Simulation summary

[r2SCAN] ZrZnGa (#194): λ_dip (reflectance) = 420 nm, reflectivity at the dip wavelength = 44 %
[r2SCAN] Hf2Rh4Pd2B (#139): λ_dip (reflectance) = 540 nm, reflectivity at the dip wavelength = 52 %
[r2SCAN] CaV2Ir2 (#139): λ_dip (reflectance) = 440 nm, reflectivity at the dip wavelength = 38 %
[r2SCAN] SrNbO3 (#63): λ_dip (reflectance) = 440 nm, reflectivity at the dip wavelength = 12 %
[r2SCAN] Y3Sc4Ir4 (#71): λ_dip (reflectance) = 480 nm, reflectivity at the dip wavelength = 44 %
[r2SCAN] YCoGa3Ge (I4mm): λ_dip (reflectance) = 480 nm, reflectivity at the dip wavelength = 51 %
[r2SCAN] Sc2Ni3Ge (R-3m): λ_dip (reflectance) = 430 nm, reflectivity at the dip wavelength = 43 %
[r2SCAN] SrRhIr2Ga4 (#166): λ_dip (reflectance) = 430 nm, reflectivity at the dip wavelength = 42 %